SrB2PbSe6 (R-3) by MACE-MPA-0 (machine-learned potential) → conventional cell volume (hexagonal axes, Z = 3) 856.2 Å³
Sr4CaCdPNBi2 (P4mm, no. 99) by r2SCAN meta-GGA → unit cell volume 304.9 Å³, number of formula units Z 1